Calculated properties

HSE06 hybrid DFT run on Li2ZrO3 (space group Cmmm), (100) surface, 6.3 Å film finished: γ_surf = 1.10 J m-2
r2SCAN meta-GGA run on (102)-oriented LaInN2 surface (space group #62) finished: γ_surf = 1.20 J m-2
r2SCAN meta-GGA run on (10-11)-oriented Cr3C2N surface (space group #189), spin-restricted finished: γ_surf = 3.83 J m-2
r2SCAN meta-GGA run on (231)-oriented D1a WNi4 surface, spin-restricted finished: γ_surf = 2.86 J m-2
r2SCAN meta-GGA run on (001)-oriented La3Al4O7 surface (space group #139) finished: γ_surf = 0.58 J m-2
DFT (PBEsol) run on (121)-oriented Zr3P surface (space group #62) finished: γ_surf = 1.99 J m-2
r²SCAN+rVV10 run on (001)-oriented K2SnSe3 surface (space group #2), Se termination above K finished: γ_surf = 0.28 J m-2
r2SCAN meta-GGA run on (112)-oriented Ti3NbFe6Sb4 surface (space group #35) finished: γ_surf = 1.59 J m-2